First-principles data

Task: estimate the r²SCAN, on the structure from r²SCAN+rVV10, of the electrons alone, at long wavelengths result for Bi₈GaB₂₃S₄₈ (P1).
Answer: index of refraction computed with r²SCAN 2.352 and r²SCAN-calculated refractive index anisotropy Δn 0.465